{"formula": "Mg30CoTiO32", "sg": "P4/mmm, no. 123", "xc": "r2SCAN+U", "theoretical energy band gap [eV]": 1.62}